Simulation summary

Task: estimate the r2SCAN shifted to the HSE06 gap result for RhSbO4 (#30).
Answer: theoretical onset above band gap 0.20 eV, onset of direct absorption at 10 per μm 3.02 eV, direct absorption at 589 nm 0.00 per μm and efficiency of an ideal solar cell 0.5 μm thick by direct absorption 9.0 %

Q: What does r2SCAN+rVV10 shifted to the HSE06 gap give for RaPH (R3m)?
A: The theoretical onset above band gap is 0.30 eV, the onset of direct absorption at 10 per μm is 2.47 eV, the direct absorption at 589 nm is 5.2 per μm and the efficiency of an ideal solar cell 0.5 μm thick by direct absorption is 18.8 %.